Calculated properties

hexagonal WC (P-6m2)
functional: PBEsol
cell volume V: 20.60 Å³
number of formula units Z: 1

antifluorite dipotassium telluride
functional: r2SCAN
cell volume V (12 atoms): 547.8 Å³
volume per atom: 45.65 Å³

Pu2RuPb (P4/mmm)
functional: r2SCAN
cell volume V (Z = 1): 96.20 Å³

rock-salt aluminum monophosphide (Fm3̄m)
functional: rSCAN
cell volume V: 128.1 Å³
number of formula units Z: 4

Ga2AlP2Sb (Imm2)
functional: CHGNet 0.3.0 (machine-learned potential)
cell volume V: 278.8 Å³
number of atoms in the cell: 12

BeAlGaO₄ (P2₁/m)
functional: r2SCAN
cell volume V: 150.6 Å³
number of atoms in the cell: 14

Rh₃Sn₂Bi (P6mm)
functional: r2SCAN
cell volume V: 119.3 Å³
number of atoms in the cell: 6

Sc₃CuZn₃Si₂ (P6̄2m)
functional: r2SCAN-L
cell volume V: 145.6 Å³
number of formula units Z: 1

LaCCl (C2/m)
functional: r2SCAN
cell volume V: 290.6 Å³
number of atoms in the cell: 12

AlZrIn₆ (P4/mmm)
functional: PBEsol
cell volume V (Z = 1): 178.8 Å³

Ba₂Mg₂SiGe (Pmc2₁)
functional: PBEsol
cell volume V: 323.5 Å³
number of formula units Z: 2

Al3P2As (Pmn21)
functional: GFN1-xTB (tight binding)
cell volume V: 257.5 Å³
number of formula units Z: 2

Sr2Y2Au2Se3S3 (Pm)
functional: PBEsol
cell volume V (12 atoms): 290.3 Å³

PdNiGe₂ (Pmn2₁)
functional: r2SCAN
cell volume V (Z = 2): 118.4 Å³
volume per atom: 14.80 Å³

Cr₂NF₂Cl (Pmmm)
functional: SevenNet-0 (machine-learned potential)
cell volume V (Z = 1): 81.95 Å³
volume per atom: 13.66 Å³

rutile manganous fluoride
functional: PW91
remark: not the ground state
cell volume V (Z = 2): 79.69 Å³

W₂CoIr₃ (R3̄m)
functional: AM05
remark: not the ground state
cell volume V (hexagonal axes, Z = 3): 254.7 Å³

Fe2CoSn3 (Cmmm)
functional: r2SCAN
cell volume V (Z = 2): 219.0 Å³
volume per atom: 18.25 Å³

diamond cubic elemental silicon
functional: PET-OMat-S (machine-learned potential)
cell volume V: 163.4 Å³
number of atoms in the cell: 8

KBa₂Te₂ (P4/nmm)
functional: r2SCAN+rVV10
cell volume V: 501.0 Å³
number of formula units Z: 2

Cd₄ZnS₅ (R3m)
functional: PBEsol
cell volume V (hexagonal axes): 709.6 Å³
number of atoms in the cell: 30

AgSeO₂F (P2₁/m)
functional: r2SCAN
cell volume V (Z = 2): 156.5 Å³
volume per atom: 15.65 Å³

CaCu₁₂Be₅Ge₆Se₂₄ (C2)
functional: HSE06
cell volume V: 2027 Å³
number of formula units Z: 2

MgAu₄In₂ (I4/mmm)
functional: r2SCAN
cell volume V: 285.0 Å³
number of formula units Z: 2
volume per atom: 20.36 Å³

hexagonal Laves phase LaOs₂
functional: r2SCAN+rVV10
cell volume V (Z = 4): 227.6 Å³

SrNiAl₂ (Cmcm)
functional: r2SCAN
cell volume V (Z = 4): 333.6 Å³

B₄SbAs₃ (P4̄3m)
functional: PBEsol
cell volume V: 117.3 Å³
number of atoms in the cell: 8

Ti₂CSi (Imm2)
functional: PBEsol
cell volume V: 95.98 Å³
number of formula units Z: 2

Rb₂TeBr₄I₂ (C2/m)
functional: PBEsol
cell volume V (Z = 2): 671.7 Å³
volume per atom: 37.32 Å³

RhSn₂ (I4/mcm)
functional: r2SCAN+SOC
cell volume V (Z = 4): 236.5 Å³

Pb₂SeTe (P3m1)
functional: LDA
cell volume V (4 atoms): 148.1 Å³

Y₄CuTe₃ (Cmmm)
functional: HSE06
cell volume V: 446.1 Å³
number of formula units Z: 2